First-principles data

When La2MnCrO6 (P21/c) is calculated with r2SCAN+U, the energy above the convex hull is 26 meV atom⁻¹ and the theoretical density is 6.64 g/cm3.
We ran OFR2 on Sc₂HfLi (P4/mmm, no. 123) and found that its N(E) within ~0.2 eV of E_F is 1.217 states/eV per atom and its average electron speed at the Fermi level is 2.139 10⁵ m/s.
When amorphous C86Si14 at 2.152 g/cm³ is calculated with r2SCAN+rVV10 (remark: a learned potential made the glass), the Young's modulus E is 200.032 GPa, the average coordination number Z is 3.208, the mean bond length ⟨d⟩ is 1.602 Å, the energy of formation is 0.582 eV/atom and the calculated pressure is -4.369 GPa.
When thortveitite-type scandium pyrogermanate is calculated with r²SCAN (remark: without LO-TO splitting), the maximum zone-center phonon frequency (no LO-TO splitting) is 1031 1/cm.